Calculated properties

Hg2 Se3 Te2 Zn3 (space group R3m) / DFT-r2SCAN / conventional cell volume (hexagonal axes) 831.0 Å³ / number of formula units Z 3
CoF2 (space group P42/mnm) / DFT-PBE (remark: not the ground state) / unit cell volume 72.18 Å³ / number of atoms in the cell 6
Cu3 Pt3 Ti2 (space group R32) / DFT-r2SCAN / cell volume V (hexagonal axes, 24 atoms) 343.1 Å³ / volume per atom 14.30 Å³
Al7 O48 Ru1 Si16 (space group P1) / r2SCAN+rVV10 / unit cell volume 859.0 Å³ / number of atoms in the cell 72
Cd1 Se1 Sn1 Te1 (space group R3m) / rVV10 / volume of the unit cell (hexagonal axes) 345.8 Å³ / number of atoms in the cell 12
Ce3 P4 (space group R-3m) / DFT-PBEsol / cell volume V (hexagonal axes, 21 atoms) 474.2 Å³
Ba23 Cu1 O30 Sr6 (space group P1) / DFT-r2SCAN / volume of the conventional unit cell 1221 Å³ / number of formula units Z 1
m-GaTe / PBE0 / cell volume V 799.4 Å³ / number of formula units Z 12